Simulation summary

Formula; Symmetry; Theory; Remark; Bulk over shear modulus; Longitudinal sound speed [km/s]; Transverse sound speed [km/s]; Mean sound speed [km/s]; Debye temperature [K]; Minimum lattice thermal conductivity [W/(m K)]
Er2Ni12As7; P-6; r²SCAN; metallic, and in good metals electrons carry most of the heat; 3.08; 5.03; 2.39; 2.69; 337; 0.97
Sc2HfP2; P4/mbm, #127; r²SCAN; metallic, and in good metals electrons carry most of the heat; 1.42; 6.00; 3.62; 4.00; 455; 1.1